When C4H10CaN2O5 (P-1) is calculated with r²SCAN+rVV10, the Pugh's ratio B/G is 2.09, the compressional wave velocity is 4.83 km s⁻¹, the shear-wave speed cs is 2.61 km s⁻¹, the Debye velocity is 2.91 km s⁻¹, the θD is 428 K and the minimum lattice contribution to the thermal conductivity is 1.4 W/m-K.

When Y8P3Se4S (R-3m) is calculated with r²SCAN (remark: metallic, and in good metals electrons carry most of the heat), the Pugh's ratio B/G is 1.53, the compressional wave velocity is 5.57 km s⁻¹, the shear-wave speed cs is 3.29 km s⁻¹, the Debye velocity is 3.65 km s⁻¹, the θD is 381 K and the minimum lattice contribution to the thermal conductivity is 0.83 W/m-K.

We ran r²SCAN on Sn4ZnMn (I4/mcm) (remark: metallic, and in good metals electrons carry most of the heat) and found that its Pugh's ratio B/G is 3.07, its compressional wave velocity is 3.24 km s⁻¹, its shear-wave speed cs is 1.54 km s⁻¹, its Debye velocity is 1.73 km s⁻¹, its θD is 183 K and its minimum lattice contribution to the thermal conductivity is 0.44 W/m-K.

When La4SnAsTe2 (P2/m) is calculated with r²SCAN+rVV10 (remark: metallic, and in good metals electrons carry most of the heat), the Pugh's ratio B/G is 1.77, the compressional wave velocity is 4.06 km s⁻¹, the shear-wave speed cs is 2.31 km s⁻¹, the Debye velocity is 2.56 km s⁻¹, the θD is 237 K and the minimum lattice contribution to the thermal conductivity is 0.47 W/m-K.

We ran r²SCAN on RuTi6Te2 (P-62m) (remark: metallic, and in good metals electrons carry most of the heat) and found that its Pugh's ratio B/G is 2.20, its compressional wave velocity is 5.59 km s⁻¹, its shear-wave speed cs is 2.97 km s⁻¹, its Debye velocity is 3.32 km s⁻¹, its θD is 379 K and its minimum lattice contribution to the thermal conductivity is 0.94 W/m-K.

When Chevrel-phase Mo6PrSe8 is calculated with r²SCAN (remark: metallic, and in good metals electrons carry most of the heat), the Pugh's ratio B/G is 1.99, the compressional wave velocity is 4.23 km s⁻¹, the shear-wave speed cs is 2.32 km s⁻¹, the Debye velocity is 2.59 km s⁻¹, the θD is 279 K and the minimum lattice contribution to the thermal conductivity is 0.65 W/m-K.

When Sc5AsP4 (I4/m) is calculated with r²SCAN (remark: metallic, and in good metals electrons carry most of the heat), the Pugh's ratio B/G is 1.49, the compressional wave velocity is 7.19 km s⁻¹, the shear-wave speed cs is 4.28 km s⁻¹, the Debye velocity is 4.74 km s⁻¹, the θD is 528 K and the minimum lattice contribution to the thermal conductivity is 1.2 W/m-K.

We ran r²SCAN on Ni2RuZnN (P4/mmm) (remark: metallic, and in good metals electrons carry most of the heat) and found that its Pugh's ratio B/G is 2.42, its compressional wave velocity is 6.36 km s⁻¹, its shear-wave speed cs is 3.28 km s⁻¹, its Debye velocity is 3.67 km s⁻¹, its θD is 490 K and its minimum lattice contribution to the thermal conductivity is 1.4 W/m-K.

We ran r²SCAN on MnScGe (P-62m) (remark: metallic, and in good metals electrons carry most of the heat) and found that its Pugh's ratio B/G is 1.39, its compressional wave velocity is 5.72 km s⁻¹, its shear-wave speed cs is 3.47 km s⁻¹, its Debye velocity is 3.84 km s⁻¹, its θD is 442 K and its minimum lattice contribution to the thermal conductivity is 1.1 W/m-K.

We ran r²SCAN+rVV10 on Ge2TeSe (Pm) and found that its Pugh's ratio B/G is 1.52, its compressional wave velocity is 3.52 km s⁻¹, its shear-wave speed cs is 2.08 km s⁻¹, its Debye velocity is 2.31 km s⁻¹, its θD is 234 K and its minimum lattice contribution to the thermal conductivity is 0.49 W/m-K.

We ran r²SCAN on Er2Mo3O10(SeO3)2·H2O (P21/m) and found that its Pugh's ratio B/G is 1.97, its compressional wave velocity is 5.07 km s⁻¹, its shear-wave speed cs is 2.79 km s⁻¹, its Debye velocity is 3.11 km s⁻¹, its θD is 395 K and its minimum lattice contribution to the thermal conductivity is 1.1 W/m-K.

When C4H24B2MgN4 (P21212) is calculated with r²SCAN+rVV10, the Pugh's ratio B/G is 2.11, the compressional wave velocity is 4.91 km s⁻¹, the shear-wave speed cs is 2.64 km s⁻¹, the Debye velocity is 2.95 km s⁻¹, the θD is 449 K and the minimum lattice contribution to the thermal conductivity is 1.5 W/m-K.

When Ba3Ca3As2P4 (P-62m) is calculated with r²SCAN+rVV10, the Pugh's ratio B/G is 1.82, the compressional wave velocity is 4.62 km s⁻¹, the shear-wave speed cs is 2.60 km s⁻¹, the Debye velocity is 2.90 km s⁻¹, the θD is 280 K and the minimum lattice contribution to the thermal conductivity is 0.58 W/m-K.

When Ni5Se8 (F-43m) is calculated with r²SCAN (remark: metallic, and in good metals electrons carry most of the heat), the Pugh's ratio B/G is 2.57, the compressional wave velocity is 4.14 km s⁻¹, the shear-wave speed cs is 2.10 km s⁻¹, the Debye velocity is 2.35 km s⁻¹, the θD is 264 K and the minimum lattice contribution to the thermal conductivity is 0.66 W/m-K.

When Ir3ScBa4O12 (R-3m) is calculated with r²SCAN, the Pugh's ratio B/G is 3.38, the compressional wave velocity is 4.69 km s⁻¹, the shear-wave speed cs is 2.16 km s⁻¹, the Debye velocity is 2.43 km s⁻¹, the θD is 301 K and the minimum lattice contribution to the thermal conductivity is 0.86 W/m-K.

When Rh3Ga2Al (P4/mmm) is calculated with r²SCAN (remark: metallic, and in good metals electrons carry most of the heat), the Pugh's ratio B/G is 2.40, the compressional wave velocity is 5.82 km s⁻¹, the shear-wave speed cs is 3.02 km s⁻¹, the Debye velocity is 3.38 km s⁻¹, the θD is 423 K and the minimum lattice contribution to the thermal conductivity is 1.2 W/m-K.

We ran r²SCAN on La3ONS2 (C2/m) and found that its Pugh's ratio B/G is 1.88, its compressional wave velocity is 4.73 km s⁻¹, its shear-wave speed cs is 2.64 km s⁻¹, its Debye velocity is 2.94 km s⁻¹, its θD is 307 K and its minimum lattice contribution to the thermal conductivity is 0.69 W/m-K.

We ran r²SCAN on Hf6CrSi2 (P-62m) (remark: metallic, and in good metals electrons carry most of the heat) and found that its Pugh's ratio B/G is 1.81, its compressional wave velocity is 4.32 km s⁻¹, its shear-wave speed cs is 2.43 km s⁻¹, its Debye velocity is 2.71 km s⁻¹, its θD is 302 K and its minimum lattice contribution to the thermal conductivity is 0.72 W/m-K.

When SnRhF6 (P-1) is calculated with r²SCAN, the Pugh's ratio B/G is 1.49, the compressional wave velocity is 3.32 km s⁻¹, the shear-wave speed cs is 1.97 km s⁻¹, the Debye velocity is 2.19 km s⁻¹, the θD is 271 K and the minimum lattice contribution to the thermal conductivity is 0.70 W/m-K.

When Ca2LaBiO6 (R-3) is calculated with r²SCAN, the Pugh's ratio B/G is 1.99, the compressional wave velocity is 5.80 km s⁻¹, the shear-wave speed cs is 3.18 km s⁻¹, the Debye velocity is 3.55 km s⁻¹, the θD is 425 K and the minimum lattice contribution to the thermal conductivity is 1.1 W/m-K.

When Hf2Zr (Cmcm) is calculated with r²SCAN (remark: metallic, and in good metals electrons carry most of the heat), the Pugh's ratio B/G is 1.93, the compressional wave velocity is 4.04 km s⁻¹, the shear-wave speed cs is 2.24 km s⁻¹, the Debye velocity is 2.49 km s⁻¹, the θD is 262 K and the minimum lattice contribution to the thermal conductivity is 0.59 W/m-K.

When Pt2SrGeSi (P4/nmm) is calculated with r²SCAN (remark: metallic, and in good metals electrons carry most of the heat), the Pugh's ratio B/G is 3.57, the compressional wave velocity is 3.91 km s⁻¹, the shear-wave speed cs is 1.77 km s⁻¹, the Debye velocity is 1.99 km s⁻¹, the θD is 222 K and the minimum lattice contribution to the thermal conductivity is 0.58 W/m-K.

We ran r²SCAN on In5Pt2Zr4 (P2/m) (remark: metallic, and in good metals electrons carry most of the heat) and found that its Pugh's ratio B/G is 1.97, its compressional wave velocity is 4.20 km s⁻¹, its shear-wave speed cs is 2.31 km s⁻¹, its Debye velocity is 2.58 km s⁻¹, its θD is 276 K and its minimum lattice contribution to the thermal conductivity is 0.64 W/m-K.

We ran r²SCAN+rVV10 on Pt3IrS8 (R-3m) (remark: metallic, and in good metals electrons carry most of the heat) and found that its Pugh's ratio B/G is 2.46, its compressional wave velocity is 3.44 km s⁻¹, its shear-wave speed cs is 1.77 km s⁻¹, its Debye velocity is 1.98 km s⁻¹, its θD is 220 K and its minimum lattice contribution to the thermal conductivity is 0.54 W/m-K.

When Ir2Mg3Ca4 (C2/m) is calculated with r²SCAN (remark: metallic, and in good metals electrons carry most of the heat), the Pugh's ratio B/G is 1.83, the compressional wave velocity is 3.79 km s⁻¹, the shear-wave speed cs is 2.13 km s⁻¹, the Debye velocity is 2.37 km s⁻¹, the θD is 237 K and the minimum lattice contribution to the thermal conductivity is 0.51 W/m-K.

We ran r²SCAN+U+rVV10 on cesium tetrachlorochromate(II) (I4/mmm) and found that its Pugh's ratio B/G is 3.27, its compressional wave velocity is 3.01 km s⁻¹, its shear-wave speed cs is 1.40 km s⁻¹, its Debye velocity is 1.58 km s⁻¹, its θD is 150 K and its minimum lattice contribution to the thermal conductivity is 0.33 W/m-K.

We ran r²SCAN+rVV10 on Sn3SrSe4 (Cmmm) and found that its Pugh's ratio B/G is 1.87, its compressional wave velocity is 4.02 km s⁻¹, its shear-wave speed cs is 2.24 km s⁻¹, its Debye velocity is 2.50 km s⁻¹, its θD is 245 K and its minimum lattice contribution to the thermal conductivity is 0.51 W/m-K.

When Ga2Cu3Sr2 (C2/m) is calculated with r²SCAN (remark: metallic, and in good metals electrons carry most of the heat), the Pugh's ratio B/G is 2.99, the compressional wave velocity is 3.75 km s⁻¹, the shear-wave speed cs is 1.80 km s⁻¹, the Debye velocity is 2.03 km s⁻¹, the θD is 219 K and the minimum lattice contribution to the thermal conductivity is 0.54 W/m-K.

We ran r²SCAN+rVV10 on Fe(C3H6O)2(SCN)2 (P-1) and found that its Pugh's ratio B/G is 2.45, its compressional wave velocity is 3.71 km s⁻¹, its shear-wave speed cs is 1.91 km s⁻¹, its Debye velocity is 2.13 km s⁻¹, its θD is 286 K and its minimum lattice contribution to the thermal conductivity is 0.85 W/m-K.

We ran r²SCAN on Zn4Ag2Sc3 (C2/m) (remark: metallic, and in good metals electrons carry most of the heat) and found that its Pugh's ratio B/G is 1.97, its compressional wave velocity is 4.78 km s⁻¹, its shear-wave speed cs is 2.63 km s⁻¹, its Debye velocity is 2.93 km s⁻¹, its θD is 335 K and its minimum lattice contribution to the thermal conductivity is 0.82 W/m-K.

We ran r²SCAN on LaHfNbIr2 (I-4m2) (remark: metallic, and in good metals electrons carry most of the heat) and found that its Pugh's ratio B/G is 3.20, its compressional wave velocity is 4.16 km s⁻¹, its shear-wave speed cs is 1.95 km s⁻¹, its Debye velocity is 2.20 km s⁻¹, its θD is 235 K and its minimum lattice contribution to the thermal conductivity is 0.58 W/m-K.

When Ag7SbTe6 (R3) is calculated with r²SCAN+rVV10 (remark: metallic, and in good metals electrons carry most of the heat), the Pugh's ratio B/G is 3.63, the compressional wave velocity is 2.75 km s⁻¹, the shear-wave speed cs is 1.23 km s⁻¹, the Debye velocity is 1.39 km s⁻¹, the θD is 140 K and the minimum lattice contribution to the thermal conductivity is 0.33 W/m-K.